First-principles data

Task: estimate the r2SCAN result for CuTiF₆ (P-1, no. 2).
Answer: electron effective mass mn* (density of states) 15 m0, CB effective density of states at 300 K 1.5e+21 cm^-3, energy offset of the next same-spin conduction band 1.47 eV, effective mass of holes 15 m0, valence-band density-of-states effective mass 10 m0 and effective density of states in the valence band at 300 K 8.3e+20 cm^-3